r2SCAN+U run on W4MgSr6O18 [P1] finished: electron mass (at 16° from c) = 11 m_e, electron mass (at 21° from the normal to the bc plane) = 20 m_e
r²SCAN run on Ni8SnAs2 [P-1] finished: states at Fermi level with spin-orbit coupling = 0.56 per eV per atom
r2SCAN with HSE06 band edges run on BeMgSe2 [I-42d], Be antisite on the Mg site finished: transition level above valence band (+1/0) = 0.05 eV, transition level below conduction band (+1/0) = 3.60 eV
r²SCAN run on MoTi2Ge [P4/mmm] finished: field gradient Vzz (Ti) = -6.00 ×10²¹ V/m², field gradient's asymmetry (Ti) = 0.19, quadrupole coupling size (Ti) = 35.9 MHz, highest NQR line (Ti) = 7.66 MHz, field gradient Vzz (Mo) = -7.22 ×10²¹ V/m², field gradient's asymmetry (Mo) = 0.00